- monoclinic SnPbTe$_{2}$ (C2/m, #12): DFT (PBE) unit cell volume (16 atoms) 546.8 Å³, volume per atom 34.18 Å³
- tetragonal Au$_{2}$CaSi$_{2}$ (I4/mmm, #139): DFT (r2SCAN) unit cell volume 188.6 Å³, number of atoms in the cell 10